{"formula": "Nb2IrSe6", "sg": "C2/m", "xc": "r²SCAN+rVV10", "principal EFG component Vzz at the Nb site [×10²¹ V/m²]": -8.82, "Nb quadrupolar asymmetry parameter ηQ": 0.52, "absolute value of the nuclear quadrupole coupling constant of niobium [MHz]": 68.2, "highest Nb NQR frequency [MHz]": 11.1}
{"formula": "Ba2ZnB6O12", "sg": "P-1", "xc": "r2SCAN", "principal EFG component Vzz at the Zn site [×10²¹ V/m²]": 9.76, "Zn quadrupolar asymmetry parameter ηQ": 0.38, "absolute value of the nuclear quadrupole coupling constant of zinc [MHz]": 28.8, "highest Zn NQR frequency [MHz]": 8.41}